Q: What does DFT-r2SCAN give for YB3C3 [Pm-3n]?
A: The density is 4.72 g/cm³, the energy above competing phases is 313 meV/atom and the cohesive energy is 6.62 eV/atom.

Q: What does DFT-PBEsol give for GaPd2LaMg [I-4m2, no. 119]?
A: The density of states within about 0.2 eV of the Fermi level is 0.566 states/eV per atom, the shear modulus (Hill average) is 19.43 GPa, the Young's modulus (Hill average) is 54.41 GPa, the elastic constant C11 is 111.0 GPa, the elastic constant C12 is 74.95 GPa and the elastic constant C13 is 82.26 GPa.

Task: estimate the DFT-r2SCAN result for NiPrB4 [I4/mmm, no. 139].
Answer: mean Bader charge (Pr) 1.72 e, mean Bader charge (Ni) -0.07 e and mean Bader charge (B) -0.41 e

Q: What does DFT-PBEsol give for TiZrHf2O8 [P-42m, no. 111] (remark: without LO-TO splitting)?
A: The top optical phonon is 730 cm-1.

Task: estimate the r²SCAN+rVV10 result for AuSe2H [C2/m, no. 12].
Answer: plasma frequency 0.51 eV, rms Fermi velocity 2.37 ×10⁵ m/s, resistivity times mean free path 521 ×10⁻¹⁶ Ω m², lowest plasma frequency 0.31 eV, highest plasma frequency 0.62 eV and resistivity times mean free path along best axis 375 ×10⁻¹⁶ Ω m²

Q: What does DFT-r2SCAN give for GaFe2B2 [Cmmm, no. 65]?
A: The density of states within about 0.2 eV of the Fermi level is 0.186 states/eV per atom, the spin polarisation near the Fermi level is 24.69 % and the largest spin moment on one atom is 1.609 μB.

Q: What does DFT-r2SCAN give for Fe2Pd5 [C2/c]?
A: The bulk modulus is 174 GPa.

Task: estimate the DFT-r2SCAN result for NiLa2Ge3 [P6/mmm, no. 191].
Answer: electrons per atom (filled shells, Ge 4s) 1.3, band centre from the Fermi level (filled shells, Ge 4s) -8.87 eV, electrons per atom (filled shells, Ge 4p) 2.9 and band centre from the Fermi level (filled shells, Ge 4p) -2.90 eV

Q: What does DFT-HSE06 give for Cu2ZnSiSe4 [Pmn21]?
A: The calculated least direct gap is 1.68 eV, the calculated band gap with spin-orbit coupling is 1.65 eV, the density is 5.17 g/cm³ and the energy above competing phases is -15 meV/atom.
In experiments on it, the smallest direct gap is 2.35 eV (wurtz-stannite, 300 K), the band gap is 2.2 eV (orthorhombic, wurtzite-derived) and the density is 5.25 g/cm³ (orthorhombic, calculated from lattice parameters).

Q: What does r²SCAN+rVV10 give for F-43m CdSe(110) on F-43m AlSb(110)?
A: The valence offset (film less substrate) is -1.09 eV.

Q: What does DFT-HSE06 give for NaAgC5O5·2H2O [Pbcm, no. 57]?
A: The calculated band gap is 2.52 eV.

Task: estimate the MS0 result for Cu2Zr2SiGeP2 [P-4m2, no. 115] (1 + 1 superlattice).
Answer: density of states within about 0.4 eV of the Fermi level 0.164 states/eV per atom

Q: What does r²SCAN+U give for VHfSi2O7 [C2, no. 5]?
A: The mean electron mass is 0.92 m_e.

Q: What does SCAN0 give for ordered Hf0.5Zr0.5O2 [Cmmm, no. 65] (+2.25% shear strain between [100] and [001])?
A: The calculated band gap is 6.41 eV.

Q: What does DFT-PBEsol give for Al3BP3As [Pmm2, no. 25]?
A: The bulk modulus is 93 GPa.

Task: estimate the DFT-HSE06 result for YZn3Ga4 [P4/mmm].
Answer: volume 18.4 Å³/atom